Bi1 P1 Sn1 (#12) by r2SCAN+rVV10 -> reflectance (λ = 450 nm) 65 %, reflectance (λ = 550 nm) 67 %, reflectance (λ = 633 nm) 70 %, reflectance (λ = 650 nm) 71 %
Ti5 Zn6 Zr1 (#71) by r²SCAN -> principal EFG component Vzz at the Zr site -1.61 ×10²¹ V/m², quadrupole asymmetry parameter for zirconium 0.59, unsigned quadrupole coupling constant (QCC) of Zr 6.84 MHz, highest pure quadrupole resonance frequency of zirconium 1.94 MHz
Cd1 Ga1 Sb1 Se1 (#160) by PBEsol -> wavenumber of the lowest-lying optical phonon at the Brillouin zone centre (negative if imaginary) 38.53 cm⁻¹
Ga1 Pt3 Sr4 (#25) by r²SCAN -> 400–700 nm absorption cross section per volume of a sphere in water in the small-particle limit 20 μm²/μm³, 700–1350 nm absorption cross section per volume of a sphere in water in the small-particle limit 8.6 μm²/μm³